| Crystal | Symmetry | System | Functional | Mean tensile surface stress τ (in-plane average) [N/m] |
|---|---|---|---|---|
| orthorhombic yttrium nickelate | - | (010) facet, top layer half a layer of O, then Ni and, on the other side, top layer half a layer of O, then YO | DFT (r2SCAN) | 0.7 |
| cubic caesium germanium bromide | Pm-3m | (221) facet, top layer half a layer of GeBr2, then CsBr | r2SCAN+rVV10 | -0.1 |